Computed values

Recoil-free γ-ray resonance absorption by neptunium-237 in monoclinic Ca$_2$K$_2$NpO$_6$ (C2/m) was studied in r2SCAN, where its δ(Np) relative to NpAl$_2$ equals -61 mm/s.

monoclinic Pt$_2$ScSi$_3$ (C2/m) was studied in r2SCAN, where its EFG V$_{zz}$ (Sc) equals 3.61 ×10²¹ V/m², its asymmetry parameter η of the Sc EFG tensor equals 0.55, its Sc quadrupolar coupling constant C$_Q$ (absolute value) equals 19.2 MHz and its highest Sc NQR frequency equals 3.98 MHz.